Simulation summary

At the r2SCAN+rVV10 shifted to the HSE06 gap level, Ga2 S4 Te1 [I4/m, no. 87] shows a refractive index n (λ → ∞) of 2.72, an optical dielectric constant of 7.40, an index of refraction n for 589 nm light of 2.96, a Δn (long-wavelength limit) of 0.476, a 589 nm birefringence of 0.657 and a constringence of 8.6.

According to r2SCAN+rVV10 shifted to the HSE06 gap, C10H18O6 [P21/c, no. 14] has a refractive index n (λ → ∞) of 1.61, an optical dielectric constant of 2.59, an index of refraction n for 589 nm light of 1.62, a Δn (long-wavelength limit) of 0.023, a 589 nm birefringence of 0.024 and a constringence of 78.